Calculated properties

Cd₂Ru (space group P4/mmm), on the lattice of RuIn2 by HSE06 → calculated electronic band gap 0.0 eV
NbSBr (space group F4̄3m) by r2SCAN → net magnetization 0.2 μ_B/atom
beta-bismuth trifluoride by r2SCAN shifted to the HSE06 gap + SOC → RI (long-wavelength limit) 1.90, electronic part of the relative permittivity (εel) 3.61, refractive index at 589 nm 1.94, birefringence in the long-wavelength limit 0.004, Δn at 589 nm 0.004, νd 32; vs experimental value: BiF3 (phase not stated): refractive index = 1.74 (at 589 nm)
MnCs₂F₂Cl₄ (100) (space group I4/mmm), 13.8 Å film by r2SCAN+rVV10 → highest spin magnetic moment among all atomic sites 2.663 μB